Calculated properties

Mo9Rb2S11 (space group R-3c, No. 167)
functional: r2SCAN meta-GGA
energy above hull: 20 meV/atom
cohesive energy: 4.77 eV/atom
states at Fermi level: 0.46 per eV per atom
unenhanced Sommerfeld coefficient: 23.8 mJ/(mol K²)
density: 4.98 g/cm³

Mo6PdTe6 (space group C2, No. 5)
functional: r2SCAN+rVV10
energy above hull: 16 meV/atom
cohesive energy: 4.51 eV/atom
states at Fermi level: 0.49 per eV per atom
unenhanced Sommerfeld coefficient: 14.9 mJ/(mol K²)
density: 7.50 g/cm³
formation energy with spin-orbit coupling: -0.236 eV/atom

Gd2Ba6Te3O18 (space group I4/mmm, No. 139)
functional: harmonic phonons (r2SCAN, with PBEsol's Born charges)
ratio of the lowest phonon gap's upper edge to its lower (1 if there is no gap) by r2SCAN: 1.03
zero-point energy by r2SCAN: 56.2 meV per atom
vibrational entropy at 298 K by r2SCAN: 737 J/(mol K)
harmonic heat capacity at 298 K by r2SCAN: 586 J/(mol K)

Ag2CoLa4 (space group C2/m, No. 12)
functional: r2SCAN meta-GGA
energy above hull: 63 meV/atom
cohesive energy: 3.86 eV/atom
states at Fermi level: 0.74 per eV per atom
unenhanced Sommerfeld coefficient: 12.11 mJ/(mol K²)
density: 6.81 g/cm³

ordered K1.5Li0.5US3 (space group C2/m, No. 12)
functional: r2SCAN+rVV10
energy above hull: 1 meV/atom
cohesive energy: 4.63 eV/atom
states at Fermi level: 0.18 per eV per atom
unenhanced Sommerfeld coefficient: 2.46 mJ/(mol K²)
density: 4.30 g/cm³
formation energy with spin-orbit coupling: -1.733 eV/atom

Co2B (dicobalt boride) (space group I4/mcm, No. 140)
functional: r2SCAN meta-GGA
vibrational entropy (50 K): 1.5 J/(mol K)
vibrational entropy (100 K): 11.1 J/(mol K)
vibrational entropy (200 K): 36.6 J/(mol K)
vibrational entropy (298 K): 58.8 J/(mol K)
vibrational entropy (600 K): 105.3 J/(mol K)
vibrational entropy (1000 K): 142.2 J/(mol K)
expt.: standard entropy 59.9 J/(mol K) (298 K)

InV2C (space group P63/mmc, No. 194)
functional: PBEsol+DMFT
electronic heat capacity coefficient γ: 6.940 mJ/(mol K²)

SrAuO2 (space group P4/mmm)
functional: r2SCAN meta-GGA
lowest optical phonon at the zone centre (negative if imaginary): 68.99 cm⁻¹
mean linear thermal expansion coefficient at 300 K: 17.29 10⁻⁶/K
thermal expansion coefficient across the c axis at 300 K: 8.612 10⁻⁶/K
thermal expansion coefficient along the c axis at 300 K: 34.63 10⁻⁶/K
mean Grüneisen parameter at 300 K: 2.027
heat capacity at constant pressure at 300 K: 94.20 J/(mol K)